Computed values

crystal	space group	case	functional	strong-absorption onset (α = 10 μm⁻¹) [eV]	R(589 nm) [%]	RI at 589 nm	extinction coefficient at 589 nm	RI at 193 nm	extinction coefficient at 193 nm
InAl2NP2	P3m1	-	EV93	2.823	25.76	3.041	0.233	1.913	2.265
ordered In0.5Al0.5Cl3	C2	-	HSE06+D3	5.650	7.921	1.783	0.000	2.047	0.356
Ga2Se2S	I4_1md	-	HSE	3.920	16.52	2.370	0.000	2.685	1.644
Zr2HfGeO8	I-4	m/n superlattice, m = 1, n = 1	GGA-PBEsol	4.556	16.30	2.354	0.000	2.664	1.033